Q: What does r2SCAN meta-GGA give for the Mn-Fe compound MnFe5 (space group Amm2)?
A: The magnetic moment per atom is 3.0 Bohr magnetons per atom.

Task: estimate the r2SCAN meta-GGA result for the Ti-Fe-Sn compound Ti2Fe3Sn (space group P63/mmc).
Answer: ΔEf -0.2 eV/atom